Simulation summary

- triclinic C10H8Cu3I3N2S [P-1]: r2SCAN+rVV10 unit cell volume 750.6 Å³, number of formula units Z 2
- trigonal GeBi2Sb2Te7 [P3m1]: optB88-vdW unit cell volume 414.0 Å³, number of atoms in the cell 12